Simulation summary

Task: estimate the HSE06 hybrid DFT result for Sr3AsN (space group P63/mmc).
Answer: calculated energy gap 1.2 eV

Task: estimate the HSE06 hybrid DFT result for BiHgO₂Cl (space group C2/c).
Answer: calculated energy gap 3.0 eV